{"compound": "Ag2NiSn", "space_group": "Pmn21", "method": "SevenNet-l3i5 (machine-learned potential)", "cell volume [Å³]": 137.0, "number of atoms in the cell": 8}
{"compound": "monoclinic NiCo3Ge8", "space_group": "C2", "method": "PBEsol", "cell volume (Z = 2) [Å³]": 337.9}